First-principles data

r2SCAN+rVV10 run on Rb3Sc2Cl9 (R-3c) finished: electron effective mass = 10.00 electron masses
PBEsol run on CsNaSn2O3 (C2, No. 5) finished: electron effective mass = 0.70 electron masses
r2SCAN+rVV10 run on CsSrBr2Cl (P4/mbm, No. 127) finished: electron effective mass = 0.39 electron masses
r2SCAN run on CuPdP2O7 (C2, No. 5) finished: electron effective mass = 5.40 electron masses
r2SCAN+U run on CaNiAs2O7 (P21/c, No. 14) finished: electron effective mass = 0.62 electron masses
r2SCAN+rVV10 run on TlP2 (P21/c, No. 14) finished: electron effective mass = 0.52 electron masses
r2SCAN run on PbTeF6 (P21/c, No. 14) finished: electron effective mass = 2.20 electron masses
r2SCAN+rVV10 run on Mg3Sb2 (Ia-3) finished: electron effective mass = 0.34 electron masses
r2SCAN run on InCu3S2 (C2/m, No. 12) finished: electron effective mass = 0.39 electron masses
r2SCAN+rVV10 run on BaCa2CdBr8 (P2/m, No. 10) finished: electron effective mass = 0.60 electron masses
r2SCAN run on Cu2VO3(AsO4) (Cm, No. 8) finished: electron effective mass = 8.00 electron masses
r2SCAN+rVV10 run on C12H20O4 (P21, No. 4) finished: electron effective mass = 2.20 electron masses